Calculations on Ti6AlIn2N3 (C2/m) with r²SCAN yield a cell volume of 334.4 Å³ and a number of formula units Z of 2.

With r2SCAN+rVV10, we obtain for Pb<sub>5</sub>Po<sub>3</sub>Se<sub>2</sub> (R-3m) a unit-cell volume (hexagonal axes) of 993.0 Å³ and a number of atoms in the cell of 30.

With WC, we obtain for SnPbGe<sub>3</sub>Si<sub>3</sub> (Pm) a unit cell volume of 200.1 Å³ and a number of formula units Z of 1.

With r2SCAN+rVV10, we obtain for PuSn<sub>2</sub>F<sub>8</sub> (C2/m) a unit cell volume (Z = 2) of 353.5 Å³ and a volume per atom of 16.07 Å³.

With PET-OMAD-S (machine-learned potential), we obtain for Ta<sub>3</sub>CN<sub>2</sub> (Amm2) a cell volume V (12 atoms) of 137.6 Å³.

With r2SCAN+D3(BJ), we obtain for La<sub>2</sub>YScO<sub>8</sub> (Cm) a unit cell volume of 323.3 Å³ and a number of formula units Z of 2.

With HSE12, we obtain for SnHg<sub>3</sub>S<sub>4</sub> (P-43m) a unit-cell volume (Z = 1) of 221.7 Å³.

With r²SCAN, we obtain for KLiSe (P-6m2) a unit cell volume of 77.82 Å³ and a number of atoms in the cell of 3.

With GGA-PBEsol, we obtain for TiCu<sub>2</sub> (Fd-3m) a volume of the conventional unit cell of 317.3 Å³, a number of formula units Z of 8 and a volume per atom of 13.22 Å³.

Calculations on HfZr<sub>2</sub>TiS<sub>2</sub>O<sub>6</sub> (C2) with HSE yield a unit-cell volume of 397.8 Å³ and a number of formula units Z of 2.

With r2SCAN+SOC, we obtain for Zr<sub>2</sub>Ge (I4/mcm) a cell volume V (Z = 4) of 240.4 Å³ and a volume per atom of 20.03 Å³.

Calculations on KSbB<sub>2</sub>O<sub>6</sub> (Cc) with r²SCAN yield a volume of the conventional unit cell of 492.8 Å³ and a number of formula units Z of 4.

With HSE, we obtain for Zr<sub>2</sub>NbVN<sub>4</sub> (Pmm2) a volume of the conventional unit cell of 85.98 Å³ and a number of formula units Z of 1.

With r²SCAN, we obtain for LuPt<sub>2</sub>Cd (Fm-3m) a conventional cell volume (16 atoms) of 294.6 Å³.

With MACE-MPA-0 (machine-learned potential), we obtain for ScTiP (P4/nmm) a volume of the conventional unit cell (6 atoms) of 98.63 Å³.

With r2SCAN+D4, we obtain for ZrI3 (C2/c) a conventional cell volume of 1237 Å³ and a number of atoms in the cell of 32.